Computed values

crystal & space group & case & theory & remark & result \\
\hline
Cu2GaS3 & Fdd2 & (111) surface & r²SCAN & on the CuS side of (111), nearest to Cu and S & activation barrier E$_a$ for H$_2$O(ads) dissociation calculated with the r2SCAN functional 0.62 eV; H$_2$O dissociated-state energy with the fragments next to each other (r2SCAN meta-GGA) -0.27 eV; r2SCAN transition-state energy for H$_2$O dissociation -0.26 eV \\
MnCoB3 & Cmcm & (131) surface & r²SCAN & on (131), O next to B, H to Co & activation barrier E$_a$ for H$_2$O(ads) dissociation calculated with the r2SCAN functional 1.05 eV; E$_a$(H$_2$O(g) dissociative adsorption, r2SCAN) 0.51 eV; r2SCAN transition-state energy for H$_2$O dissociation 0.507 eV \\